When monoclinic Li2Au2P2S6 in C2/m, #12 is calculated with optB86b-vdW, the net moment per formula unit is 0.00 μB.

We ran r²SCAN on monoclinic SrZr2NbN5 in C2/m, #12 and found that its total magnetic moment is 0.00 μB/formula unit.

When trigonal Mn2Ga6P in P3m1, #156 is calculated with r²SCAN (remark: the magnetic order is undecided), the total spin moment per formula unit is 3.51 μB.

When tetragonal TbAsO4 in I41/amd, #141 is calculated with r²SCAN (remark: 4f moments left out), the magnetic moment is 0.00 μB per formula unit.